1. ZrRhIr [P63/mmc]: r²SCAN mean Bader charge (Zr) 1.77 e, mean Bader charge (Rh) -0.81 e, mean Bader charge (Ir) -0.95 e
2. 2H-VTe$_{2}$ [P6$_{3}$/mmc]: PBEsol+DMFT largest lasting moment of a d shell in the paramagnet 0.813 μB, largest instantaneous moment of a d shell 2.033 μB, mass enhancement of the quasiparticles 1.792
3. BaSrO4 [Cmmm], -0.5% biaxial strain in the (100) plane: MACE-MPA-0 (machine-learned potential) energy relative to the unstrained cell 0.425 meV/atom, mean in-plane stress, positive in tension -0.849 GPa
4. NiTe$_{2}$ [P$\bar{3}$m1]: r²SCAN+rVV10 layer strain when freed -3.1 %, layer spacing in the crystal 5.29 Å, shortest contact between layers 3.49 Å
5. PtCuAl4 [R-3m]: GGA-PBEsol lowest optical phonon at the zone centre (negative if imaginary) 93.36 cm⁻¹, resistivity from phonons at 300 K (in the basal plane) 6.369 μΩ cm, resistivity from phonons at 300 K (along c) 7.718 μΩ cm, electron-phonon coupling constant λ 0.342, electrons' mean free path at 300 K 14.58 nm
6. Cu$_{2}$Pd$_{3}$Zr$_{2}$ [C2/m]: r²SCAN absorption of a small sphere in water (400 to 700 nm) 11 μm²/μm³, absorption of a small sphere in water (700 to 1350 nm) 4.3 μm²/μm³
7. InPt$_{4}$La [F$\bar{4}$3m]: r²SCAN density 14.96 g/cm³, energy above competing phases -3 meV/atom, states at Fermi level 0.47 per eV per atom
8. AuPtPd$_{4}$ [P4/mmm]: r²SCAN bulk modulus 190 GPa
9. IrLaGe$_{2}$Si [I4mm]: r²SCAN (remark: metallic, and in good metals electrons carry most of the heat) electronic thermal conductivity by Wiedemann Franz at 300 K 31 W/(m K), bulk over shear modulus 1.90, longitudinal sound speed 4.77 km/s, transverse sound speed 2.66 km/s, mean sound speed 2.96 km/s, Debye temperature 328 K, minimum lattice thermal conductivity 0.78 W/(m K)
10. NiCa$_{2}$N$_{2}$ [C2/m]: HSE sizes of the largest moments within atomic spheres (Ni) 0.93 μB, sizes of the largest moments within atomic spheres (N) 0.11 μB
11. GaTe [R3m], mobile electrons: r²SCAN+SOC (remark: The undoped crystal's own electrons and holes change the coefficient by 10 μV/K or more up to 10¹⁸ per cm³ at 600 K and up to 10¹⁹ at 900 K, and the second set's often at heavier doping and lower temperature too. Those values hang on the gap, and on giving electrons and holes the same relaxation time. r2SCAN usually makes a gap too narrow. HSE06 gives these bands a gap of 0.87 eV) highest power factor over relaxation time (with a coefficient of at least 100 microvolt per K, 900 K) 44 ×10¹⁰ W/(m K² s)
12. HgPtCs$_{2}$ [P$\bar{3}$m1]: r²SCAN nearest neighbours (Pt–Hg) 2.66 Å, nearest neighbours (Cs–Pt) 3.59 Å
13. PdSc2O4 [Immm]: r²SCAN energy above competing phases 218 meV/atom, cohesive energy 6.06 eV/atom
14. Zr$_{2}$Si$_{2}$TeSe [P4mm]: GGA-PBEsol lowest optical phonon at the zone centre (negative if imaginary) 93.35 cm⁻¹
15. Sn$_{2}$Co$_{2}$Ca [I4/mmm]: r²SCAN volume 19.7 Å³ per atom
16. Au$_{3}$Ag$_{4}$Pt$_{2}$ [P$\bar{1}$]: r²SCAN states at the Fermi level 0.30 per eV per atom